Formula & Symmetry & Theory & abs. cross section per particle volume (small sphere in water, 400–700 nm) [μm²/μm³] & abs. cross section per particle volume (small sphere in water, 700–1350 nm) [μm²/μm³] \\
\hline
tetragonal RbLiSnSb2 & I-4m2 & r²SCAN+rVV10 & 6.1 & 2.2 \\